AsTeSe3 (P2_1/m) by Meep, on r2SCAN+rVV10 → wire-grid extinction ratio at 193 nm 7.0 dB, wire-grid transmittance at 193 nm 20 %
YAlH6 (R-3m) by Meep, on r2SCAN with the gap of HSE06 → wire-grid extinction ratio at 193 nm 23.6 dB, wire-grid transmittance at 193 nm 28 %
Ag2MnGeTe4 (I-42m) by Meep, on r2SCAN with the gap of HSE06 → wire-grid extinction ratio at 193 nm 22.5 dB, wire-grid transmittance at 193 nm 29 %
Li2SnSe2Cl2 (R-3m) by Meep, on r2SCAN with the gap of HSE06 → wire-grid extinction ratio at 193 nm 31.4 dB, wire-grid transmittance at 193 nm 28 %
Bi2OF4 (C2/c), gap: own, wavelength: 193, period: 100, width: 30, height: 150 by Meep, on r2SCAN+rVV10 → wire-grid extinction ratio at 193 nm 36.5 dB, wire-grid transmittance at 193 nm 24 %